Simulation summary

Task: estimate the r2SCAN result for KSn$_{4}$(PO$_{4}$)$_{3}$ (R3c, No. 161) (at 300 K).
Answer: frequency below which heat is carried in 100 nm grains (50%) 30 cm-1

Q: What does PBE0 give for Al on Sc's site next to a vacancy of Sc in cubic Sc2O3 (Ia-3) (remark: the host may rearrange around Al_Sc–v_Sc(+2); the host may rearrange around v_Sc(+2); a lower state of v_Sc(+2) may be missing)?
A: The binding energy (positive if they attract) (Al_Sc(0) + v_Sc(+2) → Al_Sc–v_Sc(+2)) is 0.61 eV.

Q: What does r2SCAN give for VAsO$_{4}$ (P2$_{1}$/c, No. 14)?
A: The bulk modulus is 94 GPa.

Q: What does vdW-DF3-opt1 give for V$_{3}$Se$_{4}$ (P6$_{3}$/m, No. 176)?
A: The calculated band gap is 0.0 eV.

Task: estimate the r2SCAN result for IrPt$_{3}$ (R$\bar{3}$m, No. 166).
Answer: unscreened plasma energy of free electrons 7.49 eV, least unscreened plasma energy over polarisations 7.00 eV, plasmonic quality −ε1/ε2 at 633 nm 1.0, sunlight absorbed by an opaque piece 18 %, daylight through a 10 nm film 14 % and width of hyperbolic range 0.00 eV

Q: What does r2SCAN give for HfNbNi$_{2}$ (R$\bar{3}$m, No. 166)?
A: The density is 10.92 g/cm³, the energy above competing phases is 101 meV/atom, the cohesive energy is 5.80 eV/atom and the states at Fermi level is 0.89 per eV per atom.

Q: What does PBEsol give for A15 Ti$_{3}$Ir (Pm$\bar{3}$n, No. 223)?
A: The density is 9.17 g/cm³, the energy above competing phases is -40 meV/atom and the states at Fermi level is 1.47 per eV per atom.

Q: What does MACE-MPA-0 (machine-learned potential) give for HgZn$_{3}$S$_{4}$ (Cm, No. 8) (at 1 GPa) (remark: without LO-TO splitting)?
A: The highest zone-center phonon frequency is 312 cm⁻¹.

Task: estimate the r2SCAN result for the (0 0 1) facet of K$_{4}$(H$_{6}$TeO$_{6}$)(P$_{4}$O$_{12}$)·2H$_{2}$O (C2/c, No. 15) (H termination above O, KHO (out of KH$_{2}$O$_{3}$) and OP, from the bulk band edges).
Answer: surface ionization energy 7.2 eV

Q: What does r2SCAN+rVV10 give for Ba5SrBi4 (C2/m)?
A: The elastic constant (C44) is 9.2 GPa, the elastic constant (C55) is 8.3 GPa, the elastic constant (C66) is 14.9 GPa, the elastic constant (C15) is 1.6 GPa, the elastic constant (C25) is -0.7 GPa and the elastic constant (C35) is 1.1 GPa.

Q: What does PBEsol give for Mg$_{4}$Ta$_{2}$O$_{9}$ (P321, No. 150)?
A: The hole mass (harmonic mean over directions) is 1.584 m_e and the energy relative to the P-3c1 order with 50% unlike pairs is 134.0 meV/atom.

Q: What does r2SCAN give for Mg$_{5}$AgIn$_{8}$ (I$\bar{4}$, No. 82)?
A: The permittivity at 633 nm (ε1) is -33 and the permittivity at 633 nm (ε2) is 25.

Task: estimate the MACE-MPA-0 (machine-learned potential) result for Al$_{4}$NP$_{2}$As (Cm, No. 8).
Answer: shear modulus (Hill average) 41.31 GPa, Young's modulus (Hill average) 108.8 GPa, Poisson's ratio (Hill average) 0.317, Vickers hardness (empirical estimate) 6.238 GPa, longitudinal speed of sound in a polycrystal 7.233 km/s and transverse speed of sound in a polycrystal 3.746 km/s

Task: estimate the r2SCAN result for Ba$_{3}$AgTe$_{2}$O$_{9}$ (P$\bar{3}$m1, No. 164).
Answer: permittivity at 633 nm (ε1) 4.6 and permittivity at 633 nm (ε2) 2.4

Task: estimate the r2SCAN result for SrC$_{2}$O$_{4}$·H$_{2}$O (P$\bar{1}$, No. 2).
Answer: electron density of states mass 4.9 m_e, effective density of conduction states at 300 K 2.7e+20 per cm³, distance to the next conduction band 0.26 eV, hole mass 6.2 m_e, hole density of states mass 8.2 m_e and effective density of valence states at 300 K 5.9e+20 per cm³

Task: estimate the HSE06 result for CsNbO$_{3}$ (P4mm, No. 99).
Answer: calculated band gap 3.0 eV

Q: What does r2SCAN give for CsF$_{5}$ (P6$_{3}$/mmc, No. 194)?
A: The formation energy is -1.0 eV per atom.

Task: estimate the r2SCAN result for La4Mg3Ir2 (P2/m).
Answer: states at Fermi level with spin-orbit coupling 0.65 per eV per atom and cohesive energy with spin-orbit coupling 4.16 eV/atom

Task: estimate the r2SCAN+U result for ScInMo$_{2}$O$_{8}$ (P$\bar{3}$m1, No. 164).
Answer: calculated least direct gap 3.05 eV

Q: What does PBEsol give for Sc$_{4}$PtNi$_{2}$Ge (R$\bar{3}$m, No. 166)?
A: The elastic constant C33 is 198.1 GPa, the elastic constant C44 is 40.59 GPa, the Poisson's ratio (Hill average) is 0.345, the longitudinal speed of sound in a polycrystal is 4.992 km/s, the transverse speed of sound in a polycrystal is 2.428 km/s and the elastic Debye temperature is 319.1 K.

Q: What does r2SCAN give for Cs2KBaPb2Po(CO3)2F3 (P3m1)?
A: The density is 5.25 g/cm³ and the cohesive energy is 4.68 eV/atom.

Q: What does r2SCAN give for Sc2Pt3Al5 (Cmc21)?
A: The elastic constant (C44) is 29.3 GPa, the elastic constant (C55) is 51.0 GPa and the elastic constant (C66) is 54.3 GPa.

Task: estimate the r2SCAN result for ZnBeO$_{2}$ (I$\bar{4}$2d, No. 122) (at 300 K).
Answer: frequency below which heat is carried in 100 nm grains (50%) 107 cm-1 and frequency below which heat is carried in 100 nm grains (90%) 450 cm-1

Q: What does GFN1-xTB (tight binding) give for Ga$_{5}$NPAs$_{3}$ (Cm, No. 8) (at 4 GPa)?
A: The volume is 20 Å³ per atom.

Task: estimate the r2SCAN with HSE06 band edges result for a MoNi$_{4}$ contact on GaAs(110) (remark: this method failed its lab check).
Answer: electron barrier 0.61 eV and hole barrier 0.62 eV

Q: What does r2SCAN give for Y2PtAl6Ge4 (R-3m)?
A: The electrons per atom (filled shells, Ge 4s) is 1.3, the band centre from the Fermi level (filled shells, Ge 4s) is -9.43 eV, the electrons per atom (filled shells, Ge 4p) is 3.2 and the band centre from the Fermi level (filled shells, Ge 4p) is -3.44 eV.

Q: What does HSE06 + spin-orbit coupling give for conduction-band electrons in CaTi(SO$_{4}$)$_{3}$ (R3c, No. 161) (remark: The electrons are so heavy that they may hop rather than move in bands, which the calculation assumes)?
A: The Seebeck coefficient at 900 K (doping 1e+18 per cm³) is -814 μV/K, the Seebeck coefficient at 900 K (doping 1e+19 per cm³) is -616 μV/K, the Seebeck coefficient at 900 K (doping 1e+20 per cm³) is -417 μV/K and the Seebeck coefficient at 900 K (doping 1e+21 per cm³) is -217 μV/K.

Task: estimate the r2SCAN + spin-orbit coupling result for hole transport in CaSb$_{2}$F$_{12}$ (P$\bar{1}$, No. 2) (remark: The holes are so heavy that they may hop rather than move in bands, which the calculation assumes).
Answer: highest power factor over relaxation time (300 K) 4.0 ×10¹⁰ W/(m K² s) and highest power factor over relaxation time (600 K) 3.6 ×10¹⁰ W/(m K² s)

Task: estimate the r2SCAN result for CoAu3Zn4 (P4/mmm).
Answer: states at Fermi level with spin-orbit coupling 0.26 per eV per atom

Q: What does r2SCAN+rVV10 give for C$_{5}$H$_{7}$N$_{5}$O$_{6}$ (P$\bar{1}$, No. 2)?
A: The hole mass (at 17° from b) is 3.9 m_e, the hole mass (at 19° from the normal to the ab plane) is 6.7 m_e and the hole mass (at 17° from the normal to the bc plane) is 26 m_e.

Q: What does HSE06 give for LaAgP4O12 (P21/c)?
A: The calculated band gap is 5.8 eV.

Q: What does PET-OMat-S (machine-learned potential) give for Ir$_{2}$Si (Fm$\bar{3}$m, No. 225)?
A: The volume is 15 Å³ per atom.